hexagonal Ca3BN3 (space group P63/m, hexagonal), at T = 600 K
functional: DFT (r2SCAN)
median mean free path of heat carriers: 12 nm
median heat-carrier speed: 3.6 km/s
median heat-carrier lifetime: 3.2 ps

tetragonal Fe8Pt (space group I4/mmm, tetragonal)
functional: r2SCAN+DMFT at 600 K with a fixed double counting
proportion of states on the magnetic ions at the poorer edge of the DMFT band gap, defined as 0 if the gap is absent or set by a broad band: 0.00 %
average long-lived magnetic moment of the Fe atoms from DMFT: 1.97 μB

hexagonal Co2NbAl (space group P63/mmc, hexagonal)
functional: DFT (r2SCAN)
E_form of the lowest-energy stoichiometric antisite pair: 1.74 eV

amorphous Zr45Sc29Ta19Mg7 oxide
functional: r2SCAN+rVV10
remark: a learned potential made the glass
harmonic vibrational heat capacity per unit mass at 100 K: 0.170 J/g·K
harmonic vibrational heat capacity per unit mass at 150 K: 0.271 J/g·K
harmonic vibrational heat capacity per unit mass at 200 K: 0.350 J/g·K
harmonic vibrational heat capacity per unit mass at 250 K: 0.408 J/g·K
harmonic vibrational heat capacity per unit mass at room temperature: 0.450 J/g·K
harmonic vibrational heat capacity per unit mass at 400 K: 0.504 J/g·K